{"formula": "Y2ON", "sg": "R-3m", "xc": "r²SCAN", "unit cell volume (hexagonal axes) [Å³]": 170.4, "number of atoms in the cell": 12}
{"formula": "Pt3Hg", "sg": "Pm-3m", "xc": "r²SCAN", "unit cell volume [Å³]": 65.92, "number of formula units Z": 1}
{"formula": "Rh2P", "sg": "Fm-3m", "xc": "PBE", "volume of the conventional unit cell (12 atoms) [Å³]": 170.5}
{"formula": "orthorhombic Ru5Al6", "sg": "Immm", "xc": "r²SCAN", "cell volume V [Å³]": 313.3, "number of formula units Z": 2, "volume per atom [Å³]": 14.24}
{"formula": "wurtzite boron antimonide", "xc": "PBEsol", "cell volume V [Å³]": 71.47, "number of formula units Z": 2}
{"formula": "CaIn2Sb2", "sg": "P63/mmc", "xc": "r²SCAN+rVV10", "volume of the unit cell (Z = 2) [Å³]": 317.1}
{"formula": "Sn2SbCl", "sg": "R-3m", "xc": "LDA", "volume of the conventional unit cell (hexagonal axes, Z = 3) [Å³]": 336.1, "volume per atom [Å³]": 28.01}
{"formula": "rhombohedral tungsten sulfoselenide (WSeS)", "sg": "R3m", "xc": "PBE", "cell volume V (hexagonal axes, Z = 3) [Å³]": 204.2}
{"formula": "tetragonal ScPtPdZn", "sg": "I-4m2", "xc": "MACE-MPA-0 (machine-learned potential)", "volume of the unit cell (8 atoms) [Å³]": 129.0}
{"formula": "CaFe2P2", "sg": "I4/mmm", "xc": "PBEsol", "cell volume V [Å³]": 138.2, "number of atoms in the cell": 10}
{"formula": "hexagonal Cs3Ba4(CO3)3F5", "sg": "P63mc", "xc": "r²SCAN", "unit cell volume [Å³]": 875.0, "number of atoms in the cell": 48}
{"formula": "CaPtH6", "sg": "R-3m", "xc": "r²SCAN", "unit cell volume (hexagonal axes, Z = 3) [Å³]": 223.2}
{"formula": "orthorhombic InAl3AsSb3", "sg": "Pmm2", "xc": "r²SCAN", "cell volume V (8 atoms) [Å³]": 232.3, "volume per atom [Å³]": 29.03}
{"formula": "tolbachite (copper(II) chloride)", "xc": "r²SCANh", "unit-cell volume [Å³]": 137.3, "number of formula units Z": 2}
{"formula": "monoclinic KBrF2", "sg": "C2/m", "xc": "r²SCAN", "conventional cell volume [Å³]": 179.6, "number of atoms in the cell": 8}
{"formula": "CsNbBr6", "sg": "R-3m", "xc": "r²SCAN", "unit cell volume (hexagonal axes, Z = 3) [Å³]": 932.4}